According to rev-vdW-DF2, Mo4S2SeTe5 (P3m1, #156) has a unit cell volume of 272.1 Å³ and a number of formula units Z of 1. According to DFT-PBEsol, Co5Si3 (Cmmm, #65) has a unit cell volume (Z = 2) of 164.0 Å³.